Simulation summary

## rhombohedral Cs2LiRh3F12 (R-3m, rhombohedral)
r2SCAN results
rigidity modulus: 24.9 GPa
Young's modulus: 63.7 GPa
ν: 0.28
D_calc: 4.83 g/cm³
bulk modulus −V(∂P/∂V): 47.6 GPa
A^U: 0.56

## monoclinic Nb4V3Mo4 (C2/m, monoclinic)
r2SCAN results
ΔH_f: 0.0 eV atom⁻¹

## trigonal BaNiO2 (P3121, trigonal)
OFR2 results
highest spin moment of any atom: 1.485 μ_B

## monoclinic V3RhC (C2/m, monoclinic)
r2SCAN results
mean atoms-in-molecules (AIM) basin volume for V: 10.2 Å³
mean atoms-in-molecules (AIM) basin volume for Rh: 19.0 Å³
mean atoms-in-molecules (AIM) basin volume for C: 10.8 Å³

## hexagonal ScZrN (P-6m2, hexagonal)
r2SCAN results
Sc 3d PDOS at E_F (states/eV/Sc atom): 0.33
Zr 4d PDOS at E_F (states/eV/Zr atom): 0.48
N 2p PDOS at E_F (states/eV/N atom): 0.027

## orthorhombic CeAuZn (Pnma, orthorhombic)
r2SCAN results
ΔH_f: -0.7 eV atom⁻¹

## rhombohedral MgAgBi (R3m, rhombohedral)
r2SCAN+rVV10 results
DOS at the Fermi level (SOC included): 0.23 per eV per atom

## triclinic Cu2Mn3V(PO4)6 (P1, triclinic)
r2SCAN+U results
total magnetic moment per atom: 0.0 μ_B/atom

## glassy O0.5714In0.1429Ga0.1429Zn0.1429, Ga-site Al
HSE06 results
remark: this method failed its lab check; a learned potential made the glass
std. dev. of the +1/0 charge transition level (above VBM, over sites): 0.25 eV

## hexagonal dihafnium selenide (Hf2Se) (P63/mmc, hexagonal)
r2SCAN results
ρ_0 × λ (∥ c): 56.84 10⁻¹⁶ Ω m²

## Co2MnGe (P4/mmm)
r2SCAN results
C11: 360 GPa
C12: 94.3 GPa
C13: 169 GPa
C33: 283 GPa
C44: 147 GPa
C66: 74.8 GPa

## tetragonal MgBeS2 (I-42d, tetragonal), beryllium-on-magnesium antisite defect (Be_Mg)
r2SCAN with HSE06 band edges results
emission FWHM at room temperature for electron capture in charge state +1: 0.62 eV